Simulation summary

Compound, Symmetry, Case, Functional, Remark, Result
Ag3Sn with Cu on 4 of 18 Ag sites and Al on 1 of 6 Sn sites, -, -, r2SCAN, it fails the test of stability, volume change on forming from the elements -4.97 %; heat of formation 0.0180 eV/atom; energy above competing phases 0.065 eV/atom
tetragonal LaCoBN, P4/nmm, -, PBEsol, -, lowest optical phonon at the zone centre (negative if imaginary) 113.3 cm⁻¹; mean linear thermal expansion coefficient at 300 K 7.290 10⁻⁶/K; mean Grüneisen parameter at 300 K 1.480; heat capacity at constant pressure at 300 K 79.88 J/(mol K); entropy at 298.15 K 84.88 J/(mol K)
monoclinic Li4Yb3Si2N6, C2/m, -, r2SCAN, -, energy above hull 101 meV/atom; cohesive energy 4.48 eV/atom; states at Fermi level 0.09 per eV per atom; unenhanced Sommerfeld coefficient 3.1 mJ/(mol K²); density 6.86 g/cm³; formation energy with spin-orbit coupling -1.111 eV/atom
tetragonal ZrAu5Zn4, P4/mmm, -, r2SCAN, -, energy above hull 27 meV/atom; cohesive energy 3.18 eV/atom; states at Fermi level 0.30 per eV per atom; unenhanced Sommerfeld coefficient 7.1 mJ/(mol K²); density 13.51 g/cm³; formation energy with spin-orbit coupling -0.327 eV/atom
orthorhombic BaLaAuSe2S, Cmcm, -, r²SCAN+rVV10, -, vibrational entropy (50 K) 51.0 J/(mol K); vibrational entropy (100 K) 115.8 J/(mol K); vibrational entropy (200 K) 205.2 J/(mol K); vibrational entropy (298 K) 261.6 J/(mol K); vibrational entropy (600 K) 364.2 J/(mol K); vibrational entropy (1000 K) 440.4 J/(mol K)
Y3Co4Si4, I-43m, -, r2SCAN, -, cohesive energy 5.22 eV/atom; states at Fermi level 0.39 per eV per atom; unenhanced Sommerfeld coefficient 10.0 mJ/(mol K²); density 5.74 g/cm³
Hf4TiC5, R-3m, "double counting: fixed, bands: pbesol, kelvin: 600", PBEsol+DMFT at 600 K with a fixed double counting, -, "magnetic ions' share of the states at the poorer edge of the gap by DMFT, taken as 0 if there is no gap or a wide band sets it 0.00 %; electronic heat capacity coefficient by DMFT 3.4 mJ/(mol K²)"
hexagonal VPdS2, P-6m2, -, PBEsol+DMFT, -, electronic heat capacity coefficient γ 8.512 mJ/(mol K²)
CoNiV2Sb4, P-3m1, -0.75% biaxial strain in the (0001) plane, PBEsol+DMFT, -, electronic heat capacity coefficient γ 23.424 mJ/(mol K²)
monoclinic Fe2TaTe3, P2_1/m, -, r²SCAN+rVV10, -, isochoric heat capacity (50 K) 55.8 J/(mol K); isochoric heat capacity (100 K) 105.0 J/(mol K); isochoric heat capacity (200 K) 135.0 J/(mol K); isochoric heat capacity (298 K) 142.8 J/(mol K); isochoric heat capacity (600 K) 147.6 J/(mol K); isochoric heat capacity (1000 K) 148.8 J/(mol K)
Ni3Sn intermetallic, -, -, r2SCAN, -, volume change on forming from the elements -15.1 %; heat of formation -62.0 kJ/mol; energy above competing phases 2.20 kJ/mol; Young's modulus 231 GPa; bulk modulus 187 GPa; shear modulus 89 GPa
Ti2Si, P-62m, -, "r²SCAN, harmonic, at constant volume", -, harmonic heat capacity at 298 K by r2SCAN 64.8 J/(mol K)
tetragonal AgGa3As2Te2, P-4m2, -, r2SCAN, -, lowest optical phonon at the zone centre (negative if imaginary) 29.22 cm⁻¹; mean linear thermal expansion coefficient at 300 K 7.353 10⁻⁶/K; mean Grüneisen parameter at 300 K 0.854; heat capacity at constant pressure at 300 K 190.88 J/(mol K); entropy at 298.15 K 308.08 J/(mol K)
rhombohedral ScInN2, R-3m, -, PBEsol, -, heat capacity at constant pressure at 300 K 81.48 J/(mol K); entropy at 298.15 K 78.24 J/(mol K); long-wavelength refractive index (mean over directions) 3.146
monoclinic Cr2Ta2C3, C2/m, -, PBEsol+DMFT, -, electronic heat capacity coefficient γ 9.653 mJ/(mol K²)
rhombohedral Ti4CrC5, R-3m, -, r2SCAN, -, energy above hull 30 meV/atom; cohesive energy 6.78 eV/atom; states at Fermi level 0.28 per eV per atom; unenhanced Sommerfeld coefficient 6.5 mJ/(mol K²); density 5.12 g/cm³